First-principles data

formula  symmetry  functional  remark  log moment slope with log volume  hydrostatic bulk modulus [GPa]
HoCoGa  Pnma  r2SCAN meta-GGA  4f moments left out  1.65  83.1